Simulation summary

| Formula | Symmetry | Case | Functional | Remark | Magnetic moment [μ_B/atom] |
|---|---|---|---|---|---|
| intermetallic Cu5Co7 | P3m1 | - | MGGAC | - | 1.1 |
| intermetallic GdIr2Ga2 | I4/mmm | -2% uniaxial deformation along [001] | PBEsol+SOC | - | 1.4 |
| titanium niobium antimonide Ti3Nb2Sb | Pmm2 | - | DFT-r2SCAN | the magnetic order is undecided | 0.0 |
| intermetallic WNi3Cu2 | Pmc21 | - | DFT-r2SCAN | - | 0.0 |
| intermetallic CrRh12Zn3 | P4/mmm | - | DFT-PBEsol | - | 0.0 |
| α-trizinc divanadate | - | - | DFT-r2SCAN | - | 0.0 |
| cesium manganese vanadium oxide Cs3Mn3V4O16 | P-1 | - | r²SCAN+U | - | 0.5 |
| VAt2Cl | Cmcm | - | r²SCAN+rVV10 | - | 0.5 |
| CsRuS2O8 | R-3 | - | DFT-r2SCAN | - | 0.0 |
| thallium copper vanadium oxide TlCu5V3O13 | P-1 | - | r²SCAN+U | - | 0.0 |
| PbFCl-type gadolinium oxide chloride | - | - | r²SCAN+rVV10 | - | 0.0 |
| Sr2Ti6O13 | C2/m | - | r²SCAN+U | - | 0.0 |
| intermetallic Ta2V3Ru | P63/mmc | - | r²SCAN+rVV10 | - | 0.0 |
| vanadium arsenide V11As12 | R-3 | - | DFT-r2SCAN | - | 0.3 |
| intermetallic FeCoRuGa | F-43m | - | DFT-r2SCAN | - | 1.2 |
| PuCs2I2Cl4 | C2/m | - | r²SCAN+U | - | 0.0 |